Computed values

magnesium indium telluride (I$\bar{4}$, tetragonal), temperature: 600 K by r²SCAN+rVV10 -> phonon thermal conductivity in the a direction inside one 100 nm grain 0.90 W/m·K, single-grain lattice thermal conductivity κ$_l$ (b axis, 100 nm grain) 0.90 W/m·K, c-axis κ$_{ph}$ within one 100 nm crystallite 1.1 W/m·K
Ba$_2$SrY$_2$Cu$_2$PtO$_{10}$ (C2/m, monoclinic), temperature: 600 K by r2SCAN meta-GGA -> phonon thermal conductivity in the a direction inside one 100 nm grain 1.8 W/m·K, single-grain lattice thermal conductivity κ$_l$ (b axis, 100 nm grain) 2.1 W/m·K, c-axis κ$_{ph}$ within one 100 nm crystallite 1.7 W/m·K